La₆Si₂Sb (Immm, #71)
functional: r²SCAN
sizes of spin moments (with spin-orbit coupling, La): 0.17 μB
net spin moment (with spin-orbit coupling): 2.28 μB per formula unit

Pb3VCl8 (C222)
functional: r²SCAN+U+rVV10
sizes of spin moments (with spin-orbit coupling, V): 2.51 μB
net spin moment (with spin-orbit coupling): 2.99 μB per formula unit

UNaGeO₅ (C2/c, #15)
functional: r²SCAN+U
sizes of spin moments (with spin-orbit coupling, U): 0.83 μB

AmCrO₃ (Pnma, #62)
functional: r²SCAN+U
sizes of spin moments (with spin-orbit coupling, Cr): 2.36 μB
sizes of spin moments (with spin-orbit coupling, Am): 5.26 μB
net spin moment (with spin-orbit coupling): 5.83 μB per formula unit

PtRb₂CsO₄ (Immm, #71)
functional: r²SCAN
sizes of spin moments (with spin-orbit coupling, Pt): 0.83 μB
sizes of spin moments (with spin-orbit coupling, O): 0.38 μB

Pt₂Pd₃Fe₂ (C2/m, #12)
functional: r²SCAN
sizes of spin moments (with spin-orbit coupling, Fe): 3.45 μB
sizes of spin moments (with spin-orbit coupling, Pd): 0.26 μB
sizes of spin moments (with spin-orbit coupling, Pt): 0.42 μB
net spin moment (with spin-orbit coupling): 8.24 μB per formula unit

NpCl₄ (neptunium tetrachloride) (I4₁/amd, #141)
functional: r²SCAN+rVV10
sizes of spin moments (with spin-orbit coupling, Np): 2.71 μB
net spin moment (with spin-orbit coupling): 2.86 μB per formula unit

TaTiSr₂O₆ (P4/mmm, #123)
functional: r²SCAN+U
sizes of spin moments (with spin-orbit coupling, Ti): 0.45 μB